First-principles data

trigonal Al4Ru2Ni4Co (space group No. 156) / MACE-MPA-0 (machine-learned potential) / unit cell volume 143.2 Å³ / number of atoms in the cell 11
tetragonal AlRbTe2 (space group No. 140) / r²SCAN+rVV10 / unit cell volume 543.4 Å³ / number of formula units Z 4
HgPbF6 (space group R-3) / r²SCAN / unit cell volume (hexagonal axes) 380.9 Å³ / number of atoms in the cell 24 / volume per atom 15.87 Å³
cubic Zn2Nb (space group No. 227) / PET-MAD-S 1.6 (machine-learned potential) / unit cell volume 355.1 Å³ / number of atoms in the cell 24